Simulation summary

We ran DFT-r2SCAN on Pt5TlSi (space group P4/mmm) and found that its electron phonon coupling lambda is 0.34, its three lowest branches share of lambda is 33 %, its superconducting temperature is 0.00 K, its superconducting temperature anisotropic is 0.00 K, its Sommerfeld coefficient with phonon enhancement is 10 mJ/(K² mol of formula units) and its states of both spins at Fermi level is 0.45 per eV per atom. When Ni2HfGa (space group Fm-3m) is calculated with PBEsol + spin-orbit coupling, the electron phonon coupling lambda is 0.87, the three lowest branches share of lambda is 72 %, the superconducting temperature is 4.2 K, the superconducting temperature anisotropic is 4.4 K, the superconducting temperature by McMillan's formula is 4.5 K and the superconducting temperature by Allen and Dynes formula is 4.7 K. When TaW (space group P21/m) is calculated with PBEsol + spin-orbit coupling, the electron phonon coupling lambda is 0.37, the three lowest branches share of lambda is 34 %, the superconducting temperature is 0.16 K, the superconducting temperature anisotropic is 0.19 K, the superconducting temperature by McMillan's formula is 0.19 K and the superconducting temperature by Allen and Dynes formula is 0.19 K. When SrIr2Ge2 (space group I4/mmm) is calculated with DFT-r2SCAN, the electron phonon coupling lambda is 0.23, the three lowest branches share of lambda is 45 %, the superconducting temperature is 0.00 K, the superconducting temperature anisotropic is 0.00 K, the Sommerfeld coefficient with phonon enhancement is 3.4 mJ/(K² mol of formula units) and the states of both spins at Fermi level is 0.23 per eV per atom. We ran DFT-PBEsol on Mn9Co7 (space group Pm-3m) and found that its electron phonon coupling lambda (carriers by spin, minority) is 0.094 and its transport electron phonon coupling (carriers by spin, minority) is 0.10. When AgTi3S6 (space group P-31c) is calculated with DFT-r2SCAN, the electron phonon coupling lambda is 0.32, the three lowest branches share of lambda is 3 %, the superconducting temperature is 0.00 K, the superconducting temperature anisotropic is 0.00 K, the Sommerfeld coefficient with phonon enhancement is 12 mJ/(K² mol of formula units) and the states of both spins at Fermi level is 0.38 per eV per atom. When Zr5C3N2 (space group R-3m) is calculated with DFT-r2SCAN, the electron phonon coupling lambda is 0.39, the three lowest branches share of lambda is 9 %, the superconducting temperature is 0.61 K, the superconducting temperature anisotropic is 0.61 K, the superconducting temperature by McMillan's formula is 0.72 K and the superconducting temperature by Allen and Dynes formula is 0.73 K. When La3Pt2CuIn3 (space group P-62m) is calculated with PBEsol + spin-orbit coupling, the electron phonon coupling lambda is 0.36, the three lowest branches share of lambda is 19 %, the superconducting temperature is 0.00 K, the superconducting temperature anisotropic is 0.00 K, the Sommerfeld coefficient with phonon enhancement is 16 mJ/(K² mol of formula units) and the states of both spins at Fermi level is 0.54 per eV per atom. When Tb4Rh7Sb6 (space group Im-3m) is calculated with DFT-r2SCAN, the electron phonon coupling lambda is 0.46, the three lowest branches share of lambda is 6 %, the superconducting temperature without 4f moments is 0.64 K, the superconducting temperature anisotropic without 4f moments is 0.74 K, the superconducting temperature by McMillan's formula without 4f moments is 0.72 K and the superconducting temperature by Allen and Dynes formula without 4f moments is 0.73 K. In the lab, Ta2C (P-3m1) shows a superconducting temperature of 3.26 K. When Ta2C (space group Pnnm) is calculated with PBEsol + spin-orbit coupling, the electron phonon coupling lambda is 0.21, the three lowest branches share of lambda is 27 %, the superconducting temperature is 0.00 K, the superconducting temperature anisotropic is 0.00 K, the Sommerfeld coefficient with phonon enhancement is 2.0 mJ/(K² mol of formula units) and the states of both spins at Fermi level is 0.24 per eV per atom.